DFT results

According to r2SCAN+U+rVV10, Br4CoLiNa (I-4) has a Co–Br nearest-neighbor distance of 2.43 Å, a Li–Br nearest-neighbor distance of 2.51 Å and a Na–Br nearest-neighbor distance of 2.84 Å.

At the DFT (r2SCAN) level, Sc6AgTe2 (Pnma) shows a Sc–Ag nearest-neighbor distance of 2.83 Å and a Sc–Te nearest-neighbor distance of 2.92 Å.

At the DFT (r2SCAN) level, BaSiZn (P-6m2) shows a Zn–Si nearest-neighbor distance of 2.50 Å and a Ba–Zn nearest-neighbor distance of 3.51 Å.

At the r2SCAN+rVV10 level, Cu2La3Te7 (Ama2) shows a Cu–Te nearest-neighbor distance of 2.58 Å, a d_NN(Te–Te) of 3.09 Å and a La–Te nearest-neighbor distance of 3.12 Å.